Values from experiment

formula	cell volume V (experimental) [Å³]
Ag3PO4 (cubic, H2_1 type, P-43n, 16 atoms per cell)	216